Computed values

Formula, Symmetry, Method, Result, experimental value
tetragonal CuMn₂InSe₄, "I4̄2m, no. 121", r²SCAN+rVV10 and HSE06, high-frequency dielectric constant ε∞ 6.50; ionic dielectric constant 2.50; optical refractive index 2.55; double refraction 0.020; below-gap reflectance 0.191; electronic polarizability 30.0 Å³ per formula unit, -
TlBa2PrCu2O7, P4/mmm, HSE06, high-frequency dielectric constant ε∞ 5.03; optical refractive index 2.24; double refraction 0.079; below-gap reflectance 0.147; electronic polarizability 26.3 Å³ per formula unit, -
triclinic CaLa₄Cu₆S₁₀, "P1̄, no. 2", r2SCAN, high-frequency dielectric constant ε∞ 8.04; ionic dielectric constant 9.68; optical refractive index 2.84; double refraction 0.119; below-gap reflectance 0.229; electronic polarizability 69.9 Å³ per formula unit, -
β-gallium(III) nitride, -, HSE06, high-frequency dielectric constant ε∞ 5.18; optical refractive index 2.28; double refraction 0.000; below-gap reflectance 0.152; electronic polarizability 3.16 Å³ per formula unit, "electronic permittivity = 5.35 (zinc blende, single crystal, 300 K), refractive index = 2.5 (zincblende, at 413 nm)"
LaMnGaO5, Pbam, HSE06, high-frequency dielectric constant ε∞ 4.79; optical refractive index 2.19; double refraction 0.213; below-gap reflectance 0.139; electronic polarizability 12.7 Å³ per formula unit, -
SrCuF5, C2/c, HSE06, high-frequency dielectric constant ε∞ 2.60; optical refractive index 1.61; double refraction 0.111; below-gap reflectance 0.055; electronic polarizability 8.88 Å³ per formula unit, -
monoclinic BaMnP₂O₇, "P2₁/c, no. 14", HSE06, high-frequency dielectric constant ε∞ 2.68; optical refractive index 1.64; double refraction 0.022; below-gap reflectance 0.058; electronic polarizability 13.3 Å³ per formula unit, -
Rb2CoI4, P21/m, HSE06, high-frequency dielectric constant ε∞ 3.24; optical refractive index 1.80; double refraction 0.026; below-gap reflectance 0.082; electronic polarizability 30.1 Å³ per formula unit, -